[BEEF-vdW] Mn3B4 [C2/m, no. 12] (remark: another spin order may be lower): total spin moment = 5.86 μB/formula unit
[HSE06] Dy2Si2O7 [C2/m, no. 12] (remark: another spin order may be lower): magnetic moment per formula unit = 10.00 μB
[r2SCAN+rVV10] Mg2As2Te2Se3 [P-3m1, no. 164]: total magnetic moment = 0.00 μB per formula unit
[r2SCAN] AgInSn2Se2S4 [I41/amd, no. 141]: total spin moment = 0.00 μB/formula unit
[r2SCAN] Y2PtB3C3Bi [R3, no. 146]: magnetic moment = 0.00 μB/formula unit
[r2SCAN] MgZrRu2H6 [Fm-3m, no. 225]: magnetic moment per formula unit = 0.00 μB
[r2SCAN] V3CrRh6 [P21/m, no. 11]: total spin moment = 0.00 μB/formula unit
[r2SCAN+rVV10] Li2Tl2SnTe4 [Fmm2, no. 42]: magnetic moment = 0.00 μB/formula unit
[LDA] ScFe [Pm-3m]: net moment per formula unit = 0.50 μB
[r2SCANh] ScAlP2 [I-42d, no. 122]: net moment = 0.00 μB/formula unit
[r2SCAN] SmCo2Ge2 [I4/mmm, no. 139] (remark: 4f moments left out): total magnetic moment = 0.00 μB per formula unit
[r2SCAN] YRhGa2 [Cmcm]: net magnetisation per formula unit = 0.00 Bohr magnetons
[LDA] Cs2TlMnF6 [Fm-3m, no. 225]: total spin moment per formula unit = 4.0 μB
[r2SCAN] Fe3Ga4Al3 [Im-3m, no. 229]: total magnetic moment = 1.62 μB per formula unit
[r2SCAN+D3(BJ)] FeNiSe [P-3m1, no. 164] (remark: another spin order may be lower): net moment per formula unit = 3.49 μB
[r2SCAN] Ba2CuHgO4 [P4/mmm, no. 123]: total magnetic moment = 0.00 μB/formula unit
[r2SCAN+U] MgCoF6 [P-31c]: total magnetic moment per formula unit = 0.00 μB
[rev-vdW-DF2] BaGaSi [P-6m2, no. 187]: magnetic moment per formula unit = 0.00 μB
[r2SCAN] Pt7Co [I4/mmm] (remark: not the ground state): total magnetic moment = 0.00 μB per formula unit
[r2SCAN] Ca2CoIr3 [R-3m, no. 166]: total magnetic moment = 1.75 μB/formula unit
[r2SCAN+rVV10] CoNi2P [I-4]: total spin moment = 0.00 μB/formula unit
[LDA] Hf2Ru3N5 [I4/mmm, no. 139] (remark: another spin order may be lower): total spin moment = 0.68 μB/formula unit
[r2SCAN+U] Li2Cr4Si4O13 [P-1]: net magnetic moment = 0.00 μB per formula unit
[PBEsol] NiMn2Zn [P4/mmm, no. 123] (remark: another spin order may be lower): total magnetic moment = 7.14 μB/formula unit
[PBE] TiVC2 [R-3m, no. 166]: total spin moment = 0.00 μB/formula unit
[r2SCAN+U] Ba2Ti6O13 [C2/m, no. 12]: net magnetic moment = 0.00 μB per formula unit
[PBEsol] Co3C [R-3c] (remark: another spin order may be lower): net magnetic moment = 2.18 μB/formula unit
[r2SCAN] ThCoBi [F-43m, no. 216]: magnetic moment per formula unit = 0.00 μB
[r2SCAN] Pd15AgSn4 [P4/mmm, no. 123]: magnetic moment = 0.00 μB per formula unit
[BLYP] Ti4CrWGa4 [P4/m, no. 83] (remark: another spin order may be lower): net magnetic moment = 2.38 μB per formula unit
[r2SCAN+rVV10] Be3Zn5As4I4 [P1]: magnetic moment = 0.00 μB/formula unit
[r2SCAN] LaFeTlO4 [Cmme, no. 67]: total spin moment = 0.00 μB per formula unit